First-principles data

Crystal  Space group  System  Functional  Remark  Result
BaCuSiTe3  No. 7  -  r²SCAN+rVV10  -  mean Ba Bader volume 28.2 Å3; mean Cu Bader volume 16.1 Å3; mean Si Bader volume 16.1 Å3; mean Te Bader volume 41.8 Å3
Mg3MnBr8  No. 166  -  HSE06  -  magnitude of the largest Mn magnetic moment within atomic spheres 4.56 μ_B
Sr2Pb4I5Br7  No. 6  -  rVV10  -  enthalpy of formation -1.48 eV/atom
ordered Hf0.5Ti0.5In  No. 123  -  r2SCAN  -  zz component of the Hf electric-field-gradient tensor in its principal axis system 10.5 ×10²¹ V/m²; η_Q(Hf) 0.00; unsigned quadrupole coupling constant (QCC) of Hf 855 MHz; highest nuclear quadrupole resonance frequency of hafnium 183 MHz; zz component of the Ti electric-field-gradient tensor in its principal axis system 2.88 ×10²¹ V/m²; η_Q(Ti) 0.13
bismuth metasilicate  No. 36  sheared by +1.2% between the [001] and [010] axes  DD-RSH-CAM+SOC  -  theoretical smallest valence-to-conduction band gap at the same k-point 4.673 eV
NaZnSbSe3  No. 11  -  r²SCAN+rVV10  -  mean Na Bader volume 10.2 Å3; mean Zn Bader volume 14.2 Å3; mean Sb Bader volume 23.9 Å3; mean Se Bader volume 34.9 Å3
CrB4  Pnnm  -  r2SCAN  -  ρ × λ (worst axis) 114 ×10⁻¹⁶ Ω m²
SrMgPd2Ga  No. 119  (100) slab, 4.2 Å slab  HISS+SOC  -  theoretical band-gap energy 0.00 eV
ordered GeTe0.75Se0.25  No. 160  -  r2SCAN  -  fixed-lattice el-ph contribution to dE_g/dT at room temperature -0.09 meV/K; band gap ZPR at fixed lattice parameters -16 meV; fixed-lattice el-ph ΔE_g(300 K) including ZPR -36 meV
Pt7Cu  No. 225  gold dissolved at low concentration  r2SCAN  it replaces Cu; with a chemical potential of -0.66 eV for the replaced atom  enthalpy of dissolution of the solute from its elemental form 0.21 eV
HgC4N3H5Cl2  No. 11  -  r²SCAN+rVV10 shifted to the HSE06 gap  -  direct-transition absorption onset at α = 1 × 10⁴ cm⁻¹ 4.21 eV; theoretical excess of the optical onset over the energy gap 0.48 eV; direct-transition absorption onset at α = 10 × 10⁴ cm⁻¹ 4.44 eV; direct absorption coefficient at 589 nm 0.00 per μm; ideal solar cell efficiency η (thickness L = 0.5 μm, direct absorption) 0.0 %
Li2Cr2B4O9(OH)3  No. 7  -  r²SCAN+U  -  theoretical band-gap energy 1.03 eV